CoRuF6 [P1] was studied in r²SCAN+U, where its hole effective mass along [1−10] equals 16 mₑ.
NaOsAsO6 [C2] was studied in DFT-r2SCAN, where its b-axis hole effective mass equals 5.0 mₑ and its effective hole mass along the crystallographic c axis equals 11 mₑ.
Ag4P2S7 [C2/c] was studied in DFT-r2SCAN, where its hole effective mass at 10° from the a axis equals 0.74 mₑ, its b-axis hole effective mass equals 3.1 mₑ and its hole effective mass at 10° from the normal to the ab plane equals 12 mₑ.
Within r²SCAN+rVV10, C11H9F2N5OS [P-1] is found to have a mh* (22° from b) of 11 mₑ and a hole effective mass at 18 degrees from the direction perpendicular to the bc plane of 26 mₑ.
Within r²SCAN+U, BaCoF5 [P212121] is found to have a b-axis hole effective mass of 4.7 mₑ, an effective hole mass along the crystallographic c axis of 21 mₑ and an effective hole mass parallel to a of 38 mₑ.
TlTaTeO6 [P312] was studied in DFT-r2SCAN, where its ab-plane hole mass equals 1.4 mₑ and its effective hole mass along the crystallographic c axis equals 0.42 mₑ.
Within DFT-r2SCAN, ZnInGaSeS3 [P1] is found to have an effective mass of holes at 18° to the c-axis of 0.46 mₑ, a mh* (15° from b*) of 1.6 mₑ and a hole effective mass at 17 degrees from the direction perpendicular to the bc plane of 5.1 mₑ.
Within DFT-r2SCAN, La2MoTe3O12 [Pnma] is found to have an effective hole mass parallel to a of 5.0 mₑ, a b-axis hole effective mass of 11 mₑ and an effective hole mass along the crystallographic c axis of 31 mₑ.